Computed values

| Compound | Space group | Functional | Result |
|---|---|---|---|
| ordered SrAu3Ge0.5Si0.5 | #59 | DFT-r2SCAN | Ge NQCC (absolute value) 18.3 MHz; max. NQR freq. (Ge) 2.90 MHz; silicon electric field gradient (V_zz) 1.10 ×10²¹ V/m² |
| TlFeBr4 | #141 | r2SCAN+U+rVV10 | Br NQCC (absolute value) 167 MHz; max. NQR freq. (Br) 85.0 MHz |